FeRu2O6 in P42/mnm; r²SCAN+U; imaginary part of the dielectric constant due to interband transitions at 0.5 eV 14; imaginary part of the dielectric constant due to interband transitions at 0.75 eV 6.2; imaginary part of the dielectric constant due to interband transitions at 1 eV 5.6; imaginary part of the dielectric constant due to interband transitions at 1.25 eV 9.6; imaginary part of the dielectric constant due to interband transitions at 1.5 eV 11; imaginary part of the dielectric constant due to interband transitions at 2 eV 9.4